Calculations on Zr₈La [I4/mmm, No. 139] with r²SCAN yield a N_5d(E_F) of La in states/(eV·La atom) of 1.47, a N_4f(E_F) of La in states/(eV·La atom) of 0.17 and a N_4d(E_F) of Zr in states/(eV·Zr atom) of 1.18.
With r²SCAN, we obtain for Ti2NbZn2 [P-1] a N_3d(E_F) of Ti in states/(eV·Ti atom) of 1.22, a N_4d(E_F) of Nb in states/(eV·Nb atom) of 0.73 and a N_3d(E_F) of Zn in states/(eV·Zn atom) of 0.021.
Calculations on La2Cu3Ag [Fmmm] with r²SCAN yield a N_5d(E_F) of La in states/(eV·La atom) of 0.98, a N_4f(E_F) of La in states/(eV·La atom) of 0.12, a N_3d(E_F) of Cu in states/(eV·Cu atom) of 0.063 and a N_4d(E_F) of Ag in states/(eV·Ag atom) of 0.037.
Calculations on ScYSbSe [R3m, No. 160] with r2SCAN+rVV10 yield a N_4d(E_F) of Y in states/(eV·Y atom) of 0.92, a N_3d(E_F) of Sc in states/(eV·Sc atom) of 0.60, a N_5s(E_F) of Sb in states/(eV·Sb atom) of 0.006, a N_5p(E_F) of Sb in states/(eV·Sb atom) of 0.093 and a N_4p(E_F) of Se in states/(eV·Se atom) of 0.046.
With r²SCAN, we obtain for ZrTaNbIr [F-43m] a N_4d(E_F) of Zr in states/(eV·Zr atom) of 0.37, a N_5d(E_F) of Ta in states/(eV·Ta atom) of 0.49, a N_4d(E_F) of Nb in states/(eV·Nb atom) of 1.34 and a N_5d(E_F) of Ir in states/(eV·Ir atom) of 0.56.
Calculations on Nd2Co3Al9 [Cmcm] with r²SCAN yield a N_5d(E_F) of Nd in states/(eV·Nd atom) of 0.66, a N_3d(E_F) of Co in states/(eV·Co atom) of 0.80 and a N_3p(E_F) of Al in states/(eV·Al atom) of 0.22.
Calculations on Al₅NiCa [P4/mmm, No. 123] with r²SCAN yield a N_3d(E_F) of Ca in states/(eV·Ca atom) of 0.30, a N_3d(E_F) of Ni in states/(eV·Ni atom) of 0.26 and a N_3p(E_F) of Al in states/(eV·Al atom) of 0.21.
Calculations on PdLiRb₂Br₆ [R-3m, No. 166] with r2SCAN+rVV10 yield a N_4d(E_F) of Pd in states/(eV·Pd atom) of 0.64 and a N_4p(E_F) of Br in states/(eV·Br atom) of 0.23.